At the TPSS level, L10 VIr [P4/mmm] shows an electronic density of states near the Fermi level (within about 0.4 eV) of 1.072 states/eV per atom.
At the HSE06 with spin–orbit coupling level, n-type carriers in rhombohedral lithium indium phosphate shows a S (900 K, doping 1e+18 cm⁻³) of -563 μV K⁻¹, a S (900 K, doping 1e+19 cm⁻³) of -366 μV K⁻¹ and a S (900 K, doping 1e+20 cm⁻³) of -179 μV K⁻¹.
According to r2SCAN+rVV10, C14H6Dy2K2O18 [P-1, #2] has an E(VB) − E(VB−1) of 0.13 eV.
At the DFT-r2SCAN level, GaZn2Ca [Amm2, #38] shows a shortest Zn–Zn bond length of 2.53 Å, a shortest Ga–Ga bond length of 2.60 Å and a distance between the nearest calcium and zinc atoms of 3.02 Å.
At the r2SCAN with spin–orbit coupling level, free holes in sodium fluoroberyllate [P21/c, #14] (remark: The holes are so heavy that they may hop rather than move in bands, which the calculation assumes) shows a S (600 K, doping 1e+18 cm⁻³) of 914 μV K⁻¹, a S (600 K, doping 1e+19 cm⁻³) of 715 μV K⁻¹, a S (600 K, doping 1e+20 cm⁻³) of 517 μV K⁻¹ and a S (600 K, doping 1e+21 cm⁻³) of 318 μV K⁻¹.
According to PET-OMat-S (machine-learned potential), Co3AsO8 [R-3m, #166] has a lowest zone-center optical phonon frequency (negative if imaginary) of 177.2 cm^-1.
According to DFT-HSE06, C8H24Cl4N2Pd [P42/mnm, #136] has a calculated VBM–CBM gap of 3.44 eV.
According to DFT-r2SCAN, UPuRuPd [F-43m] has a Pu 5f PDOS per atom integrated over occupied states of 5.4, a barycentre of the filled part of the Pu 5f band referenced to the Fermi energy of -1.22 eV, a Ru 4d PDOS per atom integrated over occupied states of 7.1, a barycentre of the filled part of the Ru 4d band referenced to the Fermi energy of -2.35 eV, a Pd 4d PDOS per atom integrated over occupied states of 9.0 and a barycentre of the filled part of the Pd 4d band referenced to the Fermi energy of -3.84 eV.
According to HSE06 with spin–orbit coupling, free holes in V2Ba3S8 [R-3m, #166] has a S (600 K, doping 1e+18 cm⁻³) of 620 μV K⁻¹, a S (600 K, doping 1e+19 cm⁻³) of 423 μV K⁻¹, a S (600 K, doping 1e+20 cm⁻³) of 237 μV K⁻¹ and a S (600 K, doping 1e+21 cm⁻³) of 118 μV K⁻¹.
At the r2SCAN+rVV10 with HSE06 band edges level, WSTe/Mo0.25W0.75Se2 bilayer (remark: this method failed a lab check: barrier for holes) shows a valence band discontinuity ΔEv (positive if higher in Mo0.25W0.75Se2) of -0.651 eV.
At the DFT-r2SCAN level, Pt2Sc2La2O [I4/mmm, #139] shows an electric field gradient Vzz at La of -4.44 ×10²¹ V/m², a La-site field-gradient asymmetry parameter of 0.00, a La quadrupolar coupling magnitude of 22.1 MHz, a maximum lanthanum nuclear quadrupole resonance (NQR) frequency of 4.74 MHz, an electric field gradient Vzz at Sc of -1.90 ×10²¹ V/m² and a Sc-site field-gradient asymmetry parameter of 0.96.
According to r2SCAN+rVV10, BeK2Rb2As2 [R-3m, #166] (at 300 kelvin) has a third- to second-order force ratio F3/F2 in percent at classical thermal displacements of 25, a percent of heat-carrying phonon scattering due to four-phonon processes of 17 and a percent of lattice heat conduction due to interband phonon tunneling of 10.
At the r2SCAN+rVV10 level, Au2Tl2P2Se6 [C2/m, #12] shows a single-crystal elastic constant C44 of 2.5 GPa, a single-crystal elastic constant C55 of 13.2 GPa, a single-crystal elastic constant C66 of 11.6 GPa, a single-crystal elastic constant C15 of 0.0 GPa, a single-crystal elastic constant C25 of 2.7 GPa and a single-crystal elastic constant C35 of -21.8 GPa.
According to DFT-r2SCAN, Al9Zn2La3 [Immm, #71] (remark: metallic, and in good metals electrons carry most of the heat) has a Pugh's ductility index (B/G) of 1.38, a longitudinal sound velocity vL of 5.67 km s⁻¹, a S-wave velocity VS of 3.44 km s⁻¹, a vm of 3.80 km s⁻¹, a Debye temperature (ΘD) of 412 K and a κL,min of 0.93 W/(m K).
At the DFT-r2SCAN level, ordered LaNi2Ge0.5Si1.5 [P-4m2, #115] shows an average La Bader charge of 1.53 e, an average Ni Bader charge of -0.56 e, an average Ge Bader charge of -0.21 e and an average Si Bader charge of -0.20 e.
According to r2SCAN+rVV10, NaGeCl3 [P21/c] has a Ge quadrupolar coupling magnitude of 39.2 MHz and a maximum germanium nuclear quadrupole resonance (NQR) frequency of 6.49 MHz.
At the r2SCAN with HSE06's shift level, amorphous Sn75Al17Ga8 oxide (remark: a learned potential made the glass) shows a n(633 nm) of 2.043.
According to r2SCAN+rVV10, B2 plutonium monotelluride has a wavelength of the reflectance dip of 670 nm and a R at the reflectance dip of 27 %.
According to r2SCAN with HSE06's shift, amorphous As28In19Te53 (remark: a learned potential made the glass; this method failed a lab check: Tauc gap, between like materials) has a calculated Tauc bandgap Eg of 0.829 eV.
According to r2SCAN+rVV10 with HSE06 band edges, Sb2AsS2(20-1) (C2/m) covered by CaS(100) (Fm-3m) has a valence band discontinuity ΔEv (positive if higher in CaS) of -1.40 eV and a conduction band discontinuity ΔEc (positive if higher in CaS) of 1.39 eV.
According to r2SCAN+rVV10, lithium hypophosphite [C2/m, #12] has an E_hull of 55 meV/atom, a cohesive energy (E_coh) of 4.08 eV atom⁻¹ and a crystal density of 1.64 g/cm³.
According to r2SCAN+rVV10, TlLi2PSe4 [I-42m, #121] has a formation energy from the elements of -0.73 eV atom⁻¹.
According to DFT-r2SCAN, Y2Ru2Zn2C [C2/m] (remark: metallic, and in good metals electrons carry most of the heat) has a Pugh's ductility index (B/G) of 2.27, a longitudinal sound velocity vL of 5.07 km s⁻¹, a S-wave velocity VS of 2.67 km s⁻¹, a vm of 2.99 km s⁻¹, a Debye temperature (ΘD) of 344 K and a κL,min of 0.87 W/(m K).
According to r2SCAN+rVV10 with HSE06 band edges, nitrogen at the selenium position in ordered Cd0.2Zn0.8Te0.8Se0.2 [Imm2, #44] has an E(0/-) - E_VBM of 0.04 eV and an E_CBM - E(0/-) of 1.98 eV.